Computed values

compound & symmetry & theory & result \\
\hline
RbNa2TcO4 & I-4 & PET-OMat-S (machine-learned potential) & unit cell volume (16 atoms) 281.9 Å³; volume per atom 17.62 Å³ \\
TiVZn4 & P4/mmm & OFR2 & unit cell volume (Z = 1) 83.14 Å³ \\
Pb2WMoO8 & I-4 & PET-OMat-S (machine-learned potential) & unit cell volume 375.4 Å³; number of formula units Z 2 \\
Ti2AgZn & P4/mmm & DFT-PBEsol & unit cell volume (4 atoms) 62.36 Å³ \\
GaAl2N3 & P3m1 & CHGNet 0.3.0+D3(BJ) (machine-learned potential) & unit cell volume 64.70 Å³; number of formula units Z 1; volume per atom 10.78 Å³ \\
K3IO & Pm-3m & DFT-PBE & unit cell volume 155.2 Å³; number of formula units Z 1 \\
Rb2SiF2Cl4 & C2/m & DFT-PBEsol & unit cell volume (18 atoms) 443.5 Å³ \\
chalcopyrite CaGeN2 & - & PET-MAD-S 1.6 (machine-learned potential) & unit cell volume 211.0 Å³; number of formula units Z 4 \\